{"formula": "wurtzite GaP", "sg": "P63mc", "xc": "r2SCAN", "remark": "no self-trapped carrier was found", "energy gain upon hole self-trapping [eV]": 0.00}